With DFT (r2SCAN), we obtain for SrMgRhCu (No. 160) a cell volume V (hexagonal axes, 12 atoms) of 271.6 Å³.
With DFT (PBEsol), we obtain for BaPtGaPbGe (Aem2) a cell volume V (20 atoms) of 474.5 Å³.
With PBE+U, we obtain for V7SnO12 (No. 1) a cell volume V (20 atoms) of 222.0 Å³.
With WC, we obtain for ScPb2TaO6 (P4/mmm) a cell volume V of 132.7 Å³ and a number of formula units Z of 1.
Calculations on Hf2GeSiO8 (No. 119) with SevenNet-l3i5+D3(BJ) (machine-learned potential) yield a cell volume V of 270.0 Å³, a number of formula units Z of 2 and a volume per atom of 11.25 Å³.
Calculations on CsRbNa2S2 (No. 99) with SOGGA11 yield a cell volume V of 213.6 Å³ and a number of atoms in the cell of 6.
With rev-vdW-DF2, we obtain for NbSnSSe3 (No. 156) a cell volume V (Z = 2) of 272.0 Å³.
With r²SCAN+rVV10, we obtain for Cs2Zn3S4 (No. 72) a cell volume V of 902.5 Å³ and a number of formula units Z of 4.
Calculations on germanium(IV) sulfide-II with r²SCAN+rVV10 yield a cell volume V of 279.7 Å³ and a number of atoms in the cell of 12.
Calculations on NbMoO5 (P4/nmm) with DFT (r2SCAN) yield a cell volume V (Z = 2) of 196.1 Å³.
With DFT (PBEsol), we obtain for SnGe (P63mc) a cell volume V of 113.7 Å³ and a number of formula units Z of 2.
With DFT (r2SCAN), we obtain for Pr3Nd2Ge3 (No. 193) a cell volume V of 462.6 Å³ and a number of formula units Z of 2.
Calculations on Al12Si (Im-3) with r²SCAN+D3(BJ) yield a cell volume V of 421.5 Å³, a number of atoms in the cell of 26 and a volume per atom of 16.21 Å³.
With DFT (r2SCAN), we obtain for Y2Fe2Rh2IrB4 (Fmmm) a cell volume V (Z = 4) of 555.3 Å³.
With DFT (PBE), we obtain for Pd5CuSn6 (No. 164) a cell volume V of 245.6 Å³ and a number of atoms in the cell of 12.
Calculations on Li2Si2O5 (Ccc2) with DFT (r2SCAN) yield a cell volume V of 406.1 Å³ and a number of atoms in the cell of 36.
With DFT (PBEsol), we obtain for Ge5C3 (No. 215) a cell volume V (8 atoms) of 115.3 Å³.
With r²SCAN+rVV10, we obtain for aluminium tantalate (AlTaO4) (No. 12) a cell volume V (Z = 4) of 280.3 Å³.
With hybrid DFT (HSE06), we obtain for tolovkite (IrSbS) (No. 198) a cell volume V of 219.8 Å³ and a number of formula units Z of 4.
With MACE-MPA-0 (machine-learned potential), we obtain for InGaSe2 (No. 23) a cell volume V of 427.7 Å³ and a number of formula units Z of 4.
Calculations on PbSnS2 (No. 166) with WC yield a cell volume V (hexagonal axes) of 302.1 Å³ and a number of atoms in the cell of 12.
With DFT (r2SCAN), we obtain for ZrCo4Ge6 (I-42m) a cell volume V of 323.0 Å³, a number of formula units Z of 2 and a volume per atom of 14.68 Å³.
With hybrid DFT (HSE06), we obtain for RbNaO (No. 129) a cell volume V of 108.2 Å³ and a number of atoms in the cell of 6.
Calculations on SrB2PbS6 (No. 148) with BLYP yield a cell volume V (hexagonal axes, Z = 3) of 815.2 Å³.